{"formula": "2H-aluminum nitride", "case": "calcium replacing aluminum complexed with a nitrogen-site vacancy", "xc": "DFT (r2SCAN)", "binding energy (positive if they attract) (Ca_Al(0) + v_N(+2) → Ca_Al–v_N(+2)) [eV]": 2.83, "binding energy (positive if they attract) (Ca_Al(0) + v_N(+1) → Ca_Al–v_N(+1)) [eV]": 2.35, "binding energy (positive if they attract) (Ca_Al(-1) + v_N(+1) → Ca_Al–v_N(0)) [eV]": 1.68, "binding energy (positive if they attract) (Ca_Al(-1) + v_N(0) → Ca_Al–v_N(-1)) [eV]": 1.28, "binding energy (positive if they attract) (Ca_Al(-1) + v_N(-1) → Ca_Al–v_N(-2)) [eV]": 0.84}
{"formula": "Mg2Cd3Se5", "sg": "I-4m2", "case": "Li on Cd's site, site 4e at 0 0 0.2", "xc": "r2SCAN+rVV10 with HSE06 band edges", "remark": "further charges may be stable", "transition level above valence band (0/-1) [eV]": 0.42, "transition level below conduction band (0/-1) [eV]": 1.83}
{"formula": "manganese metasilicate clinopyroxene", "xc": "HSE06+D3, Reuss's bound, as under hydrostatic pressure", "remark": "D3 may have made this false; near a switch in D3", "bulk modulus [GPa]": 88, "experiment": "bulk modulus = 102 GPa (clinopyroxene P21/c)"}
{"formula": "Rb2NaTmCl6", "sg": "Fm-3m", "xc": "r2SCAN+rVV10", "mean Bader basin volume (Rb) [Å³]": 30.4, "mean Bader basin volume (Na) [Å³]": 8.2, "mean Bader basin volume (Tm) [Å³]": 13.3, "mean Bader basin volume (Cl) [Å³]": 34.0}
{"formula": "LaMnIn5", "sg": "P4/mmm", "case": "ε_biax = -0.5% in the (100) plane", "xc": "DFT-PBEsol", "calculated band gap [eV]": 0.0}
{"formula": "Sr2ZnGe2OSe6", "sg": "P-42_1m", "case": "(201) surface", "xc": "r2SCAN+rVV10", "surface ionization energy [eV]": 5.4}
{"formula": "SrCaSn", "sg": "P6_3/mmc", "xc": "DFT (r2SCAN)", "colour CIELAB (L*)": 79, "colour CIELAB (a*)": -4, "colour CIELAB (b*)": 2, "colour CIELAB (C*)": 5}
{"formula": "AgMg2GaTe4", "sg": "I-42m", "xc": "GW (G₀W₀@r2SCAN)", "calculated band gap [eV]": 2.6}
{"formula": "Sr3Zn2P4", "sg": "C2/m", "case": "at a temperature of 600 K", "xc": "DFT (r2SCAN)", "median free path (heat carriers) [nm]": 15, "median speed (heat carriers) [km/s]": 2.6, "median lifetime (heat carriers) [ps]": 4.8}
{"formula": "a-Ga0.47In0.29Sn0.24O1.62", "xc": "r2SCAN+rVV10", "remark": "a learned potential made the glass", "harmonic heat capacity (500 K) [J/(g K)]": 0.484, "harmonic heat capacity (600 K) [J/(g K)]": 0.500}
{"formula": "beta-lithium phosphate", "case": "interstitial hydrogen atom", "xc": "r2SCAN with HSE06 band edges", "emission width at 300 K (hole capture at charge -1) [eV]": 1.00}
{"formula": "Sr4AuO6", "sg": "R-3c", "xc": "DFT (r2SCAN)", "volume [Å³/atom]": 15}